crystal  symmetry  case  method  remark  result
hexagonal ScPd2Zn3  P6/mmm  -  DFT (r2SCAN)  -  plasma frequency 6.07 eV; rms Fermi velocity 6.58 ×10⁵ m/s; resistivity times mean free path 9.65 ×10⁻¹⁶ Ω m²; lowest plasma frequency 5.45 eV; highest plasma frequency 7.15 eV; resistivity times mean free path along best axis 7.68 ×10⁻¹⁶ Ω m²
monoclinic barium tungsten oxide  P21/m  -  DFT (r2SCAN)  -  electron mass (along b) 0.51 m_e; electron mass (at 18° from the normal to the ab plane) 1.6 m_e; electron mass (at 18° from a) 6.7 m_e
trigonal Y2Pd4InSn  P-3m1  -  DFT (r2SCAN)  -  wavelength (dip in reflectance) 520 nm; reflectance (dip in reflectance) 32 %
Ca2Rh2ZnAl  Ibam  -  DFT (r2SCAN)  -  interband ε2 (3 eV) 8.9; interband ε2 (5 eV) 3.3
Zr3Sc3Ru2Rh4  I4/mmm  -  DFT-PBEsol  -  bulk modulus 172 GPa
rhombohedral Mg5V3O8  R-3m  -  r2SCAN+U  -  calculated least direct gap 2.35 eV
tetragonal Pt2CuIn  I4/mmm  v_{In}⁰ center, calculated in a cell of 32 atoms  r2SCAN+SOC  -  density of states within about 0.4 eV of the Fermi level 0.345 states/eV per atom
monoclinic indium sesquiselenide  Cc  N_{Se} center, 4a site at (0.14, 0.27, 0.9)  r2SCAN+rVV10 with HSE06 band edges  further charges may be stable  zero phonon line (electron capture at charge 0) 1.10 eV; relaxation energy (electron capture at charge 0) 0.41 eV; mean phonon energy (electron capture at charge 0) 22 meV; lower bound on the Huang Rhys factor (electron capture at charge 0) 18.9; classical barrier to nonradiative capture (electron capture at charge 0) 0.29 eV; emission peak if radiative (electron capture at charge 0) 0.69 eV
orthorhombic Mg4HgS5  Cmc21  temperature: 300  Boltzmann equation in the hybrid HSE06  -  mean lattice thermal conductivity in HSE06 at 300 K 4.3 W/(m K); lattice thermal conductivity in its worst direction at 300 K by the Boltzmann equation in HSE06 2.80 W/(m K); ratio of the best direction's lattice thermal conductivity to the worst's at 300 K by the Boltzmann equation in HSE06 2.15; mean width of the phonons, as a share of their frequency, at 300 K by the Boltzmann equation in HSE06 1.51 %; share of the lattice thermal conductivity that is tunnelling between modes at 300 K by the Boltzmann equation in HSE06 7.18 %
triclinic GeIrO3  P-1  -  DFT (r2SCAN)  -  formation energy -1.25 eV per atom
tetragonal Ag2InBSe4  I-4  T/K = 300  DFT (r2SCAN)  -  lattice thermal conductivity within one 100 nm grain (a) 0.53 W/(m K); lattice thermal conductivity within one 100 nm grain (b) 0.53 W/(m K); lattice thermal conductivity within one 100 nm grain (c) 0.42 W/(m K)
triclinic BiCuW2O8  P-1  -  DFT (r2SCAN)  -  elastic constant (C24) 2.2 GPa; elastic constant (C25) 10.1 GPa; elastic constant (C26) -38.7 GPa; elastic constant (C34) 8.5 GPa; elastic constant (C35) -13.8 GPa; elastic constant (C36) -20.1 GPa
tetragonal ZrNi2In5  I4/mmm  (001) plane strained biaxially by +1.5%, remaining dimensions unchanged  AM05  -  density of states within about 0.2 eV of the Fermi level 0.385 states/eV per atom; energy relative to the unstrained cell 6.431 meV/atom; mean in-plane stress, positive in tension 3.380 GPa
film of hexagonal Ta2GaC(0001) on cubic ScSb(100)  -  -  r2SCAN+rVV10  -  work of separation 2.85 J/m²; shortest distance across 2.76 Å; contact potential 0.840 eV
RhPt2Cu8  C2/m  (100) surface, 12.7 Å film  vdW-DF-C09  doubtful: it includes the strain energy of another functional's geometry  surface energy 2.67 J/m²
hexagonal HoCo6Ge6  P6/mmm  -  DFT (r2SCAN)  -  states at the Fermi level 0.23 per eV per atom
orthorhombic ZrGe3  Cmcm  -  the RPA on the bulk modulus (on r2SCAN's orbitals)  -  bulk modulus by the RPA 113.9 GPa
monoclinic HfW2ZrSi4  Pm  -  TM  -  calculated band gap 0.00 eV
SrAlCr2O8  Cm  -  hybrid DFT (HSE06)  -  calculated least direct gap 0.36 eV
tetragonal La2RhGa  P4/mmm  -  hybrid DFT (HSE06)  -  density of states within about 0.2 eV of the Fermi level 0.610 states/eV per atom; mean Fermi velocity 5.029 10⁵ m/s
tetragonal La2MgRh3Sn4  P-4m2  -  DFT (r2SCAN)  -  unscreened plasma energy of free electrons 3.77 eV; least unscreened plasma energy over polarisations 2.20 eV; lowest plasmon 13.39 eV; plasmonic quality −ε1/ε2 at 633 nm 0.07; sunlight absorbed by an opaque piece 44 %; daylight through a 10 nm film 35 %
orthorhombic caesium guanidinate  Pnma  -  r2SCAN+rVV10  -  distance to the next valence band 0.04 eV
orthorhombic NpTeI  Pmmn  -  r2SCAN+rVV10  -  electron effective mass 3.50 electron masses
tetragonal Ti2MnFe  P4/mmm  -  DFT (r2SCAN)  -  nearest neighbours (Ti–Fe) 2.57 Å; nearest neighbours (Ti–Mn) 2.57 Å